Simulation summary

Formula; Space group; Case; Theory; Depth of empty surface states below the conduction band minimum [eV]; Half the trace of the surface stress tensor (tensile positive) [N/m]
(112̄2)-oriented trigonal BaO₆PdW surface; P312, No. 149; outermost layer a half layer of O, subsurface O, a half layer of O and BaPdW; r2SCAN; 1.25; 0.3
(100)-oriented orthorhombic Gd₂O₄Sr surface; Pnma, No. 62; outermost layer a half layer of Sr, subsurface O, O and Gd; r2SCAN; 1.07; -0.4